First-principles data

DFT-r2SCAN run on Sc3Zn2 in #123 finished: Sc 3d partial density of states at the Fermi level per eV per Sc atom = 1.06, Zn 3d partial density of states at the Fermi level per eV per Zn atom = 0.020
DFT-r2SCAN run on ScAu2Ga in #194 finished: Sc 3d partial density of states at the Fermi level per eV per Sc atom = 0.98, Au 5d partial density of states at the Fermi level per eV per Au atom = 0.14, Ga 4s partial density of states at the Fermi level per eV per Ga atom = 0.037, Ga 4p partial density of states at the Fermi level per eV per Ga atom = 0.58